First-principles data

According to r²SCAN, LaPt4 (I4/mmm) has a unit-cell volume (Z = 2) of 191.8 Å³ and a volume per atom of 19.18 Å³.
According to rev-vdW-DF2, Co2Br5Cl (Amm2) has a volume of the conventional unit cell of 393.5 Å³, a number of formula units Z of 2 and a volume per atom of 24.60 Å³.
At the PBEsol level, θ-Ni2Si shows a volume of the unit cell (6 atoms) of 63.74 Å³.
At the PBEsol level, CaMgSi2P4 (I-4) shows a unit cell volume of 328.4 Å³ and a number of atoms in the cell of 16.
According to r²SCAN, HgAl2Se2 (R-3m) has a conventional cell volume (hexagonal axes, Z = 3) of 420.3 Å³.
According to PBEsol, BaTiS3 (Cmmm) has a unit-cell volume of 433.7 Å³ and a number of atoms in the cell of 20.
At the r²SCAN level, NaTa12Nb4W5TeSe (Amm2) shows a unit cell volume of 871.2 Å³, a number of formula units Z of 2 and a volume per atom of 18.15 Å³.
At the GFN1-xTB (tight binding) level, r-BN (R3m) shows a cell volume V (hexagonal axes) of 55.46 Å³, a number of atoms in the cell of 6 and a volume per atom of 9.243 Å³.
According to PBE+D3(BJ), Cd2SSe (P-4m2) has a volume of the unit cell of 107.6 Å³ and a number of atoms in the cell of 4.
At the PET-OMAD-S (machine-learned potential) level, Hf3InN4 (Pm-3m) shows a volume of the conventional unit cell of 94.11 Å³, a number of formula units Z of 1 and a volume per atom of 11.76 Å³.
At the PBE level, cubic perovskite BaFeO3 shows a cell volume V (Z = 1) of 61.65 Å³.
According to BKS (force field), stishovite (SiO2) (P42/mnm) has a unit cell volume (6 atoms) of 45.75 Å³.
According to PBEsol, RbLiO6 (C2/m) has a unit cell volume of 220.7 Å³, a number of atoms in the cell of 16 and a volume per atom of 13.79 Å³.
At the optB88-vdW level, Ti2HfSb (P4/mmm) shows a volume of the conventional unit cell (4 atoms) of 77.92 Å³ and a volume per atom of 19.48 Å³.
According to PET-MAD-S 1.6 (machine-learned potential), V6AlSiC4 (P-6m2) has a volume of the unit cell of 128.2 Å³ and a number of atoms in the cell of 12.
According to r²SCAN+rVV10, AgCrPS5 (C2/m) has a unit cell volume (32 atoms) of 668.8 Å³.
At the B3LYP level, Na6Si3OS8 (P21/c) shows a unit cell volume of 1678 Å³ and a number of atoms in the cell of 72.
According to r²SCAN, La4RuGe (C2/c) has a unit cell volume of 713.8 Å³ and a number of atoms in the cell of 24.
At the PBEsol level, SrMnIrAs2 (F222) shows a unit cell volume of 383.3 Å³ and a number of formula units Z of 4.
According to PBE, PdZrP2 (P4/nmm) has a unit-cell volume (Z = 2) of 128.7 Å³ and a volume per atom of 16.09 Å³.
According to r²SCAN+rVV10, Na2Li4S3 (I4/mmm) has a volume of the conventional unit cell (18 atoms) of 297.9 Å³.
At the r²SCAN level, Ag5Cu3S4 (R-3m) shows a unit cell volume (hexagonal axes, 72 atoms) of 1367 Å³ and a volume per atom of 18.98 Å³.
At the PET-MAD-S 1.6 (machine-learned potential) level, CdHg4Se5 (I-4m2) shows a unit cell volume of 592.1 Å³ and a number of atoms in the cell of 20.
At the r²SCAN level, Cs2Rh2NiS4 (Fmmm) (remark: doubtful) shows a conventional cell volume (36 atoms) of 925.9 Å³.